{"compound": "C10H6N2O4", "space_group": "P-1", "system": "O vacancy, 2i site at (0.29, 0.43, 0.92), in equilibrium with the host's decomposition products", "method": "r2SCAN+rVV10 with HSE06 band edges", "remark": "Its formation energy is below zero at every Fermi level, so either the crystal takes up this defect in bulk, or a competing phase that would limit it isn't listed", "energy of defect formation with the Fermi level at the gap centre [eV]": -0.45}
{"compound": "ZnIn2SnSb4", "space_group": "I-42m", "system": "hole carriers", "method": "r2SCAN with spin–orbit coupling", "remark": "The undoped crystal's own electrons and holes change the coefficient by 10 μV/K or more up to 10¹⁹ per cm³ at 300 K, up to 10¹⁹ at 600 K and up to 10²⁰ at 900 K, and the second set's often at heavier doping and lower temperature too. Those values, of which some even have their sign reversed, hang on the gap, and on giving electrons and holes the same relaxation time. r2SCAN usually makes a gap too narrow. HSE06 gives these bands a gap of 0.22 eV", "Seebeck coefficient at 300 K and a carrier concentration of 1e+18 cm⁻³ [μV K⁻¹]": 30, "Seebeck coefficient at 300 K and a carrier concentration of 1e+19 cm⁻³ [μV K⁻¹]": 184, "Seebeck coefficient at 300 K and a carrier concentration of 1e+20 cm⁻³ [μV K⁻¹]": 69}
{"compound": "Cs3Sc(PO4)2", "space_group": "P-3m1", "method": "DFT-r2SCAN", "bulk modulus B0 [GPa]": 66}
{"compound": "strontium tetrafluoroborate (Sr(BF4)2)", "space_group": "C2/m", "method": "DFT-r2SCAN", "E_above_hull [meV per atom]": 28, "energy of cohesion [eV/atom]": 5.38, "density [g/cm^3]": 3.33}
{"compound": "Ca3Pt2Ge3", "space_group": "Cmcm", "method": "DFT-r2SCAN", "bulk resistivity times mean free path along the axis where the product is largest [×10⁻¹⁶ Ω m²]": 41.4}
{"compound": "tetragonal barium metatitanate", "space_group": "P4mm", "system": "ion: Cu, by: interstitial, directions: 1", "method": "a learned potential (on structures that it relaxed and DFT didn't)", "MLIP migration barrier of interstitial Cu along the lowest-energy path [eV]": 0.927}
{"compound": "TlSe-type InGaTe2", "system": "-2% equibiaxial strain in (100)", "method": "SOGGA", "strain energy [meV per atom]": 5.517, "average of the two in-plane principal stresses (tension taken as positive) [GPa]": -1.601}
{"compound": "monoclinic germanium(IV) oxide (001) surface", "system": "7.0 Å thin film", "method": "DFT-r2SCAN", "calculated band gap [eV]": 2.89, "measured": "bulk GeO2 (rutile, P42/mnm): optical gap = 5.35 eV (direct-allowed transition)"}